{"formula": "thallium(I) iodide", "sg": "I4/mmm", "expt.": "TlI (Cmcm): band gap 2.8 eV", "xc": "hybrid DFT (HSE06)", "computed least direct gap [eV]": 3.21}
{"formula": "K2CuAuI4", "sg": "Fmm2", "xc": "r2SCAN+rVV10", "energy of formation [eV per atom]": -0.85}
{"formula": "Li2FeO3", "sg": "C2/c", "case": "double counting: following, kelvin: 600", "xc": "PBEsol+DMFT at 600 K, paramagnetic", "gap of the paramagnet by DMFT [eV]": 0.0, "paramagnet's largest lasting local moment along one axis by DMFT [μB]": 3.8, "largest instantaneous local moment along one axis by DMFT [μB]": 3.97}
{"formula": "CaW7Ir2", "sg": "P4/mmm", "xc": "DFT-PBE", "energy of formation [eV per atom]": -0.03}
{"formula": "TiSnS2Se2", "sg": "P2/m", "case": "sheet, 2 layers", "xc": "PBE+D3(BJ)", "cleavage energy [J/m²]": 0.43}
{"formula": "Fe2Ni2Pt", "sg": "P4/m", "xc": "DFT-PBE", "largest atomic moment [μB]": 2.83, "magnetisation [T]": 1.39, "size of the spin polarisation at Fermi level [%]": 52, "lead of parallel spins over the best other order [meV per magnetic atom]": 43}
{"formula": "YNiSb", "sg": "P63mc", "xc": "DFT-PBE", "density [g/cm³]": 7.01, "energy above competing phases [meV/atom]": 28, "cohesive energy [eV/atom]": 4.76, "states at Fermi level [per eV per atom]": 0.026}
{"formula": "TaW2Mo2C5", "sg": "P3m1", "case": "neutral W vacancy (site 1 of 2), 40-atom cell", "xc": "DFT (r2SCAN)", "density of states within about 0.4 eV of the Fermi level [states/eV per atom]": 0.283}
{"formula": "Bi9Zn2Br9", "sg": "P321", "xc": "DFT (r2SCAN)", "energy of formation [eV per atom]": -0.51}
{"formula": "GeSSe", "sg": "P3m1", "case": "-1% uniaxial strain along [0001]", "xc": "PBEsol+D3", "energy relative to the unstrained cell [meV/atom]": 0.381, "uniaxial stress, positive in tension [GPa]": -0.345}
{"formula": "Ba2SrCrN3", "sg": "P21/m", "xc": "r2SCAN+rVV10", "density [g/cm³]": 4.97, "energy above competing phases [meV/atom]": 12, "cohesive energy [eV/atom]": 4.50, "states at Fermi level [per eV per atom]": 0.13}
{"formula": "K2HfS3", "sg": "C2/m", "case": "gap: HSE06, wavelength: 589, thickness: 500", "xc": "r2SCAN with independent particles and HSE06's gap, where absorption reaches 1 per μm", "remark": "by direct transitions alone, 0.18 eV above the indirect gap", "photon energy at which absorption reaches 1 per μm [eV]": 3.62}
{"formula": "LiCoTiO4", "sg": "Imma", "xc": "the Bethe-Salpeter equation (on r2SCAN's bands)", "binding energy of the lowest singlet exciton by the Bethe-Salpeter equation [eV]": 1.152, "height of the first bright exciton above the lowest singlet [meV]": 642, "separation of the lowest singlet from the first that isn't dark [meV]": 642, "total oscillator strength of the first bright exciton [per nm³]": 0.31, "best-polarised oscillator strength of the first bright exciton [per nm³]": 0.9, "height of the lowest singlet exciton above the lowest triplet [meV]": 619.5}
{"formula": "crystal of BP grown at anion share 1 and a temperature of 1100 °C, with beryllium doping of 10^19.3 per cm³", "xc": "VASP (PBEsol with hybrid band edges)", "log10 of the holes per cm³": 19.29, "log10 of the compensating charge per cm³": 17.56, "supersaturation [eV]": 0.552}
{"formula": "SrAlSiH", "sg": "P3m1", "xc": "DFT-PBEsol", "computed smallest direct gap [eV]": 1.295}
{"formula": "LuHI", "sg": "R-3m", "xc": "r2SCAN+rVV10", "remark": "only rough, in a semimetal", "ratio of the second-greatest to the greatest of the three principal plasma energies": 1}